First-principles data

crystal, symmetry, functional, remark, result
Cs2NaFeF6, Fm-3m, GGA-PBE, -, unit cell volume 700.3 Å³; number of formula units Z 4
Ni3PtCu12, Im-3m, PET-OMat-S (machine-learned potential), -, unit cell volume (32 atoms) 379.2 Å³
orthorhombic BaCl2, "Pnma, orthorhombic", GGA-PBEsol, -, unit cell volume (12 atoms) 340.6 Å³
rhombohedral MgScReN4, "R3, rhombohedral", r²SCAN, -, "unit cell volume (hexagonal axes, Z = 18) 1913 Å³; volume per atom 15.18 Å³"
tetragonal La2Hf2O5S2, "I4/mmm, tetragonal", r²SCAN, -, unit cell volume 390.9 Å³; number of atoms in the cell 22
trigonal Ga2AlP2N, "P3m1, trigonal", r2SCAN+D3(BJ), -, unit cell volume (6 atoms) 102.7 Å³
triclinic Sb18IF53, "P1, triclinic", optB86b-vdW, -, unit cell volume 1212 Å³; number of formula units Z 1
orthorhombic Ta2NbRh3, "Pmma, orthorhombic", r²SCAN, -, unit cell volume 187.7 Å³; number of atoms in the cell 12; volume per atom 15.64 Å³
Ta2Co2RuIrZn2, P-4m2, r²SCAN, -, unit cell volume 111.2 Å³; number of atoms in the cell 8
trigonal Hf2TaC2N, "P-3m1, trigonal", DFT-LDA, -, unit cell volume 67.08 Å³; number of formula units Z 1; volume per atom 11.18 Å³
trigonal Se, "P3221, trigonal", PET-MAD-S 1.6+D3(BJ) (machine-learned potential), doubtful: it relaxed to a cell whose proportions differ from the given one's by over 8%, unit cell volume 82.68 Å³; number of atoms in the cell 3
monoclinic Sr2Zn4AlInSi2, "C2, monoclinic", GGA-PBEsol, -, unit cell volume 396.6 Å³; number of formula units Z 2
orthorhombic Rh7Ir5, "Cmmm, orthorhombic", r²SCAN, -, unit cell volume (24 atoms) 333.8 Å³
monoclinic AlInGa2P3As, "Cm, monoclinic", DFT-LDA, -, unit cell volume 343.2 Å³; number of atoms in the cell 16; volume per atom 21.45 Å³
La9Ni, Cmcm, GGA-PBE, -, unit cell volume (40 atoms) 1369 Å³
La2Au3In, Fmmm, r²SCAN, -, unit cell volume 1193 Å³; number of atoms in the cell 48; volume per atom 24.86 Å³
trigonal RbLiHfF6, "P312, trigonal", vdW-DF-C09, -, unit cell volume (Z = 1) 151.8 Å³; volume per atom 16.87 Å³
tetragonal LaHfCo, "P4/nmm, tetragonal", r²SCAN, -, unit cell volume (6 atoms) 130.5 Å³
orthorhombic BaTeSeS, "Pmm2, orthorhombic", mBEEF, -, unit cell volume 123.5 Å³; number of atoms in the cell 4
orthorhombic Cu2HgGeS2Se2, "Fmm2, orthorhombic", PET-MAD-S 1.6+D3(BJ) (machine-learned potential), -, unit cell volume 676.5 Å³; number of formula units Z 4
orthorhombic LaAuSi, "Cmcm, orthorhombic", PET-OMAD-S (machine-learned potential), -, unit cell volume 270.6 Å³; number of atoms in the cell 12
tetragonal NiO, "P4/nmm, tetragonal", rev-vdW-DF2, -, unit cell volume (4 atoms) 41.62 Å³
rhombohedral HfSi7C8, "R3m, rhombohedral", MACE-MPA-0 (machine-learned potential), -, unit cell volume (hexagonal axes) 539.6 Å³; number of atoms in the cell 48; volume per atom 11.24 Å³
Hf2Fe2Ir2TlGa, P-4m2, GGA-PBEsol, -, unit cell volume (16 atoms) 242.5 Å³
trigonal ordered ZnSe0.125Te0.875, "P3m1, trigonal", PET-OMAD-S (machine-learned potential), -, unit cell volume (16 atoms) 437.0 Å³
tetragonal Rb2MgCl4, "I4/mmm, tetragonal", GGA-PBEsol, -, unit cell volume 395.8 Å³; number of atoms in the cell 14
2H-SnS2, -, r2SCAN+rVV10, -, unit cell volume (3 atoms) 69.24 Å³
V9Cr3Ni4, P42/mmc, r²SCAN, -, unit cell volume (Z = 2) 397.1 Å³
tetragonal Zr2PtAg, "P4/mmm, tetragonal", PET-OMat-S (machine-learned potential), -, unit cell volume (4 atoms) 78.31 Å³
monoclinic CdHg2ZnS4, "Cm, monoclinic", rev-vdW-DF2, -, unit cell volume 396.3 Å³; number of formula units Z 2
monoclinic ScCu2AlO4, "C2/m, monoclinic", DFT-LDA, -, unit cell volume 175.3 Å³; number of atoms in the cell 16; volume per atom 10.96 Å³
hexagonal NaCuS, "P63/mmc, hexagonal", r²SCAN, -, unit cell volume 106.1 Å³; number of formula units Z 2